Sc6Ni8Rh8Si7 (space group Fm-3m)
functional: r²SCAN
unit cell volume: 1585 Å³
number of formula units Z: 4
volume per atom: 13.66 Å³

ordered TiS$_{1.5}$Se$_{0.5}$ (space group P3m1)
functional: LDA
unit cell volume: 111.0 Å³
number of atoms in the cell: 6
volume per atom: 18.51 Å³

Sr2CaPBi (space group P4/mmm)
functional: HSE06
unit cell volume: 179.6 Å³
number of formula units Z: 1
volume per atom: 35.91 Å³

La$_{3}$BiSe$_{2}$ (space group P$\bar{3}$m1)
functional: PET-OMat-S (machine-learned potential)
unit cell volume (Z = 1): 186.6 Å³

Cd$_{3}$Zn$_{2}$Se$_{2}$Te$_{3}$ (space group R3m)
functional: AM05
unit cell volume (hexagonal axes): 898.8 Å³
number of atoms in the cell: 30
volume per atom: 29.96 Å³

Ni$_{2}$Be (space group I4/mcm)
functional: r²SCAN
unit cell volume: 111.2 Å³
number of atoms in the cell: 12
volume per atom: 9.270 Å³

Sc$_{2}$O$_{2}$Te (space group I4/mmm)
functional: rSCAN
unit cell volume: 162.4 Å³
number of formula units Z: 2

ZrIrAl$_{5}$ (space group P4/mmm)
functional: r²SCAN
unit cell volume (7 atoms): 118.5 Å³
volume per atom: 16.93 Å³

Ni8In2P (space group P4/mmm)
functional: r²SCAN
unit cell volume: 135.4 Å³
number of atoms in the cell: 11

Sc$_{2}$PS (space group R$\bar{3}$m)
functional: r²SCAN
unit cell volume (hexagonal axes, 12 atoms): 219.6 Å³
volume per atom: 18.30 Å³

ZrTlAl$_{2}$ (space group P4/mmm)
functional: PBEsol
unit cell volume (4 atoms): 76.04 Å³

AgCo$_{3}$(HPO$_{4}$)$_{2}$(PO$_{4}$) (space group C2/c)
functional: r²SCAN+U
unit cell volume: 866.9 Å³
number of atoms in the cell: 84
volume per atom: 10.32 Å³